Computed values

Cs$_3$Pu$_3$S$_8$Sb (R$\bar{3}$m, No. 166) by r2SCAN+rVV10 => energy above the hull (EAH) 23 meV atom⁻¹, cohesive energy (E$_{coh}$) 4.36 eV per atom, D(E$_F$) 0.62 per eV per atom, bare electronic specific heat coefficient γ 21.8 mJ/(mol K²), density ρ 5.37 g cm⁻³, formation energy E$_f$ calculated with spin–orbit coupling (SOC) -1.631 eV per atom
Hf4AuZn3 (Pmm2) by r2SCAN => energy above the hull (EAH) 52 meV atom⁻¹, cohesive energy (E$_{coh}$) 4.45 eV per atom, D(E$_F$) 0.71 per eV per atom, bare electronic specific heat coefficient γ 13.36 mJ/(mol K²), density ρ 12.43 g cm⁻³, formation energy E$_f$ calculated with spin–orbit coupling (SOC) -0.304 eV per atom